{"formula": "Sc5SbTe4", "sg": "I4/m", "xc": "r2SCAN+rVV10", "average atomic basin volume of scandium from Bader analysis [Å3]": 12.5, "average atomic basin volume of antimony from Bader analysis [Å3]": 38.3, "average atomic basin volume of tellurium from Bader analysis [Å3]": 37.8}
{"formula": "In3O", "sg": "P6_322", "xc": "MS0", "ΔHf [eV/atom]": -0.4}
{"formula": "La2SnGe", "sg": "P2_1/m", "xc": "DFT (r2SCAN)", "plasma energy [eV]": 2.80, "Fermi-surface rms average of vF [×10⁵ m/s]": 3.52, "bulk resistivity × electron mean free path [×10⁻¹⁶ Ω m²]": 23.3, "minimum plasma energy ħω_p [eV]": 1.34, "ωp,max [eV]": 4.03, "product of resistivity and electron mean free path along the most favourable axis [×10⁻¹⁶ Ω m²]": 11.1}
{"formula": "Cd5Te4S", "sg": "R3m", "xc": "r2SCAN+rVV10", "remark": "without LO-TO splitting", "ω_max(Γ) [1/cm]": 272}
{"formula": "WMo2N", "sg": "C2/m", "xc": "DFT (r2SCAN)", "mass per unit volume [g cm⁻³]": 12.49, "cohesion energy [eV/atom]": 6.20, "DOS at EF [per eV per atom]": 0.505}
{"formula": "C8H6FNO", "sg": "P21", "xc": "r2SCAN+rVV10", "avg. Bader charge (C) [e]": 0.29, "avg. Bader charge (H) [e]": 0.16, "avg. Bader charge (O) [e]": -1.27, "avg. Bader charge (N) [e]": -1.35, "avg. Bader charge (F) [e]": -0.70}
{"formula": "Mg2Ag12Ga7", "sg": "P-3", "xc": "DFT (r2SCAN)", "g(EF) [per eV per atom]": 0.30}
{"formula": "A15 Ti3Ir", "case": "(111) surface plane", "xc": "DFT (r2SCAN)", "surface energy [J/m^2]": 2.1}